Computed values

compound; space group; theory; result
C₅Hf₆N; C2/m, no. 12; PBEsol; "unit cell volume 290.4 Å³; number of formula units Z 2; volume per atom 12.10 Å³"
alpha-Cr₂O₃; -; PBEsol; unit cell volume (hexagonal axes, Z = 6) 279.5 Å³
GaInSeTe; Ima2, no. 46; MACE-MPA-0 (machine-learned potential); "unit cell volume 472.3 Å³; number of formula units Z 4; volume per atom 29.52 Å³"
ZnSiSe3; R-3; r2SCAN+D3(BJ); unit cell volume (hexagonal axes, 30 atoms) 638.7 Å³
N₃Nb₂Ta; Amm2, no. 38; r²SCAN; "unit cell volume (12 atoms) 130.2 Å³; volume per atom 10.85 Å³"
Cu₂O₄W; I4₁/amd, no. 141; r2SCAN+U; unit cell volume (28 atoms) 408.0 Å³
CuNiO2; C2/m; r2SCAN+U; "unit cell volume (Z = 2) 77.04 Å³; volume per atom 9.630 Å³"
S₅SeTeZn₇; Cm, no. 8; Stillinger-Weber (force field); "unit cell volume 606.8 Å³; number of formula units Z 2; volume per atom 21.67 Å³"
K2CuAlF6; I4/mmm; r2SCAN+rVV10; unit cell volume (20 atoms) 261.6 Å³
ordered Mg₀.₅Cd₀.₅Se; Pc, no. 7; optPBE-vdW; unit cell volume (8 atoms) 218.1 Å³
NaPd₃; Pm3̄m, no. 221; r²SCAN; "unit cell volume 62.52 Å³; number of atoms in the cell 4"
RhY₃; Pnma, no. 62; PET-OMAD-S (machine-learned potential); unit cell volume (16 atoms) 414.8 Å³
Na2CePuTe4; P2/m; r2SCAN+rVV10; "unit cell volume 263.8 Å³; number of atoms in the cell 8"
Hf₂₇LiN₅₄Zr₂₆; P1̄, no. 2; r²SCAN; "unit cell volume 1274 Å³; number of atoms in the cell 108; volume per atom 11.80 Å³"
AlFeNi₃; C2/m, no. 12; r²SCAN; "unit cell volume (20 atoms) 225.4 Å³; volume per atom 11.27 Å³"
AsBr₄La₄P; C2/m, no. 12; rVV10; "unit cell volume 647.1 Å³; number of formula units Z 2"